HSE06 gives FrGaS$_2$ [C2/c] a unit cell volume of 533.2 Å³, a number of atoms in the cell of 16 and a volume per atom of 33.32 Å³.
optB88-vdW gives SrPt$_4$Ag [F$\bar{4}$3m] a volume of the conventional unit cell (Z = 4) of 454.8 Å³ and a volume per atom of 18.95 Å³.